Calculated properties

Calculations on ZrPdAuIn (F-43m) (+1% biaxial strain in the (111) plane) with r2SCAN-L yield a volume of 19.1 Å³ per atom. With rVV10, we obtain for C8H24Ga2N2 (P2_1/c) a volume of 8.7 Å³ per atom.